DFT results

Formula & Space group & System & Theory & Remark & Result \\
\hline
MgCo$_2$(PO$_4$)$_2$F$_2$ & P-1, #2 & - & r2SCAN+U & - & energy above hull 77 meV/atom; density 3.58 g/cm³ \\
intermetallic Ti$_3$TaMo$_8$ & Immm, #71 & (001) slab, 9.5 Å thin film & PET-OMat-S (machine-learned potential) & - & surface energy 3.5 J/m2 \\
Si$_4$B$_{30}$As$_4$P & P-1, #2 & - & r2SCAN+rVV10 & - & shear modulus 138 GPa; Young's modulus 325 GPa \\
intermetallic CoSn$_2$ & I4/mcm, #140 & - & PBEsol+DMFT at 600 K with a fixed double counting, paramagnetic & - & paramagnet's gap by DMFT 0.0 eV; mass enhancement by DMFT 1.38; electronic heat capacity coefficient γ by DMFT, per formula unit 5.1 mJ/(mol K²); largest instantaneous local moment along one axis by DMFT 1.40 μB; paramagnet's largest lasting local moment along one axis by DMFT 0.18 μB \\
cerium tin hydride Ce$_2$SnH$_2$ & I4/mmm, #139 & - & DFT (r2SCAN) & - & absorption of a small sphere in water (400 to 700 nm) 16 μm²/μm³; absorption of a small sphere in water (700 to 1350 nm) 5.2 μm²/μm³ \\
potassium barium chloride KBa$_4$Cl$_{10}$ & C2/m, #12 & - & r2SCAN+rVV10 & - & nearest neighbours (Cl–Cl) 2.79 Å; nearest neighbours (K–Cl) 2.99 Å; nearest neighbours (Ba–Cl) 3.13 Å \\
CaMg9Ga3 & C2/m & - & DFT (r2SCAN) & - & interband ε2 (3 eV) 7.3; interband ε2 (5 eV) 1.9 \\
Sr2In2O5 & C2/m & Mn on In's site & r2SCAN with HSE06 band edges & further charges may be stable & zero phonon line (hole capture at charge 0) 1.80 eV; classical barrier to nonradiative capture (hole capture at charge 0) 0.07 eV \\
magnesium hafnium tungsten oxide MgHfWO$_6$ & P4$_2$nm, #102 & mobile electrons & r2SCAN with spin–orbit coupling & - & Seebeck coefficient at 600 K (doping 1e+18 per cm³) -757 μV/K; Seebeck coefficient at 600 K (doping 1e+19 per cm³) -558 μV/K; Seebeck coefficient at 600 K (doping 1e+20 per cm³) -360 μV/K; Seebeck coefficient at 600 K (doping 1e+21 per cm³) -167 μV/K \\
Li$_4$BaSrCaSi$_2$N$_6$ & P1, #1 & (001) slab & DFT (r2SCAN) & may be polar & surface energy 1.1 J/m2 \\
Ba$_2$Mn(PO$_4$)$_2$ & P2$_1$/c, #14 & - & r2SCAN+U & - & elastic constant (C44) 42.5 GPa; elastic constant (C55) 34.8 GPa; elastic constant (C66) 22.7 GPa; elastic constant (C15) -2.6 GPa; elastic constant (C25) 0.1 GPa; elastic constant (C35) 2.0 GPa \\
C$_{16}$H$_{16}$Cl$_2$GaNO$_3$ & P-1, #2 & - & r2SCAN+rVV10 & - & distance to the next valence band 0.07 eV \\
KHg5Br11 & C2/m & - & r2SCAN+rVV10 & - & mean Bader basin volume (K) 24.1 Å³; mean Bader basin volume (Hg) 23.7 Å³; mean Bader basin volume (Br) 35.2 Å³ \\
ZrSnTe4 & Cmc21 & temperature: 300, mass of: Zr, mass: 300.0 & Boltzmann equation in r2SCAN+rVV10, with Zr's mass set to 300 & - & share of the lattice thermal conductivity that is tunnelling between modes at 300 K by the Boltzmann equation in r2SCAN, with one element's mass changed 1.68 %; share of the heat-carrying phonons' scattering that is by four-phonon collisions at 300 K by the Boltzmann equation in r2SCAN, with one element's mass changed 5.5 %; free path beyond which half of the heat is carried at 300 K by the Boltzmann equation in r2SCAN, with one element's mass changed 35.2 nm; lattice thermal conductivity along a at 300 K by the Boltzmann equation in r2SCAN, with one element's mass changed 5.25 W/(m K); lattice thermal conductivity along b at 300 K by the Boltzmann equation in r2SCAN, with one element's mass changed 0.77 W/(m K); lattice thermal conductivity along c at 300 K by the Boltzmann equation in r2SCAN, with one element's mass changed 1.81 W/(m K) \\
Pb$_4$VO$_5$(BO$_3$) & P2$_1$/c, #14 & - & r2SCAN with spin–orbit coupling & - & r2SCAN gap with the coupling 3.06 eV \\
intermetallic Ca$_3$Zn$_3$Al & C2/m, #12 & - & DFT (r2SCAN) & - & elastic constant (C46) 3.5 GPa \\